First-principles data

1. AuSn₂Bi (No. 63): r2SCAN+rVV10 hyperbolic bandwidth 0.00 eV, average interband ε₂ between 800 and 2500 nm 57
2. Tb₃WO₆(BO₃) (No. 173), terbium-on-tungsten antisite defect: hybrid DFT (HSE06) (remark: 4f levels left out) (3-/-) charge transition level above the VBM 1.93 eV, (3-/-) charge transition level below the CBM 2.93 eV